- Al3InSb2Bi2 [Fmm2]: DFT (r2SCAN) average distance from Al to its 4 nearest neighbors 2.719 Å
- Ga2Al2CaO7 [P-1]: DFT (r2SCAN) average distance from Al to its 4 nearest neighbors 1.765 Å